DFT results

r2SCAN predicts that Sn3Hf5N (#193) has a mean Bader basin volume (Hf) of 15.5 Å³, a mean Bader basin volume (Sn) of 27.3 Å³ and a mean Bader basin volume (N) of 12.5 Å³.
optB86b-vdW predicts that Mn2SrSi2 (#69) (remark: doubtful: the result may owe much to the strain of another method's geometry) has a largest spin moment on one atom of 2.953 μB.
r2SCAN gives a neutral Si vacancy defect (VSi) in RuLaSi2 (#11) (in the silicon-rich limit) a defect formation energy of 2.34 eV.
r2SCAN predicts that In6Ag6Ba (#71) has a resistivity times mean free path along worst axis of 23.6 ×10⁻¹⁶ Ω m².
r²SCAN with HSE06 band edges gives a La dopant on a Ca site (LaCa) in Mg3CaSiN4 (#88) (in the growth regime where the defect forms most readily) (remark: further charges may be stable) a formation energy with Fermi level at valence band top (charge +1) of -2.49 eV, a formation energy with Fermi level at valence band top (charge -1) of 4.95 eV and a formation energy with Fermi level at valence band top (charge -2) of 9.08 eV.
PET-OMat-S (machine-learned potential) predicts that Zn6Co3Ta2Hf (#35) has a bulk modulus of 121 GPa.
r2SCAN predicts that the 99Ru Mössbauer spectrum of RuCa3LiO6 (#167) has an isomer shift against Ru metal (Ru) of 0.12 mm/s, a quadrupole coupling (Ru) of -0.03 mm/s, a field gradient Vzz (Ru) of -0.34 ×10²¹ V/m² and a field gradient's asymmetry (Ru) of 0.00.
r2SCAN gives Au4Cu7Ge (#2) an electrons per atom (filled shells, Cu 3d) of 9.8, a band centre from the Fermi level (filled shells, Cu 3d) of -2.83 eV, an electrons per atom (filled shells, Au 5d) of 9.7, a band centre from the Fermi level (filled shells, Au 5d) of -4.72 eV, an electrons per atom (filled shells, Ge 4s) of 1.6 and a band centre from the Fermi level (filled shells, Ge 4s) of -8.97 eV.
r2SCAN predicts that Ge5Si (#156) (+1.6% [0001] uniaxial strain) has a lattice constant a of 3.973 Å, a lattice constant c of 9.900 Å, a density of 4.801 g/cm³, a mean distance to the nearest neighbour of 2.437 Å, a shortest distance from Ge to its first shell of neighbours of 2.423 Å and a longest distance from Ge to its first shell of neighbours of 2.487 Å.
HSE06+D3(BJ) predicts that C6Cl4S4 (#14) (-1.2% [001] uniaxial strain) has a mean electron mass of 1.34 electron masses.
r²SCAN shifted to the HSE06 gap gives TcK4O5 (#79) a calculated onset above band gap of 0.04 eV, an onset of direct absorption at 10 per μm of 2.33 eV, a direct absorption at 589 nm of 0.00 per μm and an efficiency of an ideal solar cell 0.5 μm thick by direct absorption of 5.6 %.
r2SCAN gives AgLi2Sb (#216) an energy above hull of 0.0 meV/atom, a cohesive energy of 2.65 eV/atom, a density of 5.59 g/cm³ and a formation energy with spin-orbit coupling of -0.504 eV/atom.
r2SCAN predicts that Al4In2N3Sb3 (#156) has a lowest optical phonon at the zone centre (negative if imaginary) of 30.83 cm⁻¹.
Stillinger-Weber (force field) predicts that ZnHgCd4Se6 (#156) has a bulk modulus of 55 GPa.
When MgO (Fm-3m) is measured, the electron mobility is 10 cm²/(V s). PBEsol on HSE06 bands + spin-orbit coupling predicts that B1 MgO has an electron mobility at 300 K (mean over directions) of 321.1 cm²/(V s), an electron mobility at 300 K (along the stress) of 321.1 cm²/(V s) and an electron mobility at 300 K (across the stress, on average) of 321.1 cm²/(V s).
HSE06 + spin-orbit coupling gives the InP/Hg0.25Cd0.75S0.9375Se0.0625 heterojunction, coherently strained to (110)-oriented InP a hole barrier from the first layer into the second of 0.598 eV, a calculated first layer's gap of 1.384 eV and a calculated second layer's gap of 1.554 eV.
AM05 predicts that ScInAl2N4 (R-3m) (at 10 GPa) has a volume of 9.7 Å³ per atom.
r2SCAN predicts that Nd2InTl (P4/mmm) has a density of states within about 0.4 eV of the Fermi level of 1.271 states/eV per atom, a spin polarisation near the Fermi level of 54.28 % and a largest spin moment on one atom of 3.514 μB.
r2SCAN predicts that FeNa6S4 (#186) has a gap slope with pressure of -12.2 meV/GPa, a calculated gap slope with log volume of 0.41 eV, a calculated least direct gap slope with log volume of 0.34 eV, a log moment slope with log volume of 0.02 and a hydrostatic bulk modulus of 33.8 GPa.
r2SCAN gives Pd3Ge4 (#166) a mean Bader basin volume (Pd) of 18.0 Å³ and a mean Bader basin volume (Ge) of 16.9 Å³.
r²SCAN+U predicts that AlMnF5 (#15) (temp. 300 K) has a lattice thermal conductivity (a) of 3.2 W/(m K), a lattice thermal conductivity (b) of 1.6 W/(m K) and a lattice thermal conductivity (c) of 3.6 W/(m K).
HSE06 gives an Ir dopant on a Si site (IrSi) in amorphous SiN (atomic ratio Si:N = 42.9:57.1) (mean value for the sites sampled) (remark: this method missed its lab check in oxides; a learned potential made the glass) a vertical level above valence band (charge +1 to 0) of 1.66 eV, a vertical level below conduction band (charge +1 to 0) of 2.55 eV, a vertical level above valence band (charge 0 to -1) of 2.43 eV, a vertical level below conduction band (charge 0 to -1) of 1.78 eV, a vertical level above valence band (charge -1 to 0) of 0.84 eV and a vertical level below conduction band (charge -1 to 0) of 3.37 eV.
r2SCAN predicts that HfZr2Ni4Bi2Sb2 (I-42m) has a field gradient Vzz (Bi) of -26.3 ×10²¹ V/m², a field gradient's asymmetry (Bi) of 0.64, a quadrupole coupling size (Bi) of 268 MHz, a highest NQR line (Bi) of 43.2 MHz, a field gradient Vzz (Sb) of -6.67 ×10²¹ V/m² and a field gradient's asymmetry (Sb) of 0.94.
r²SCAN+rVV10 predicts that SrNaP (#189) (temp. 300 K) has a cubic forces at classical thermal displacements percent of harmonic of 17, a four phonon percent of heat carrying phonons scattering of 5 and a tunnelling percent of conductivity of 6.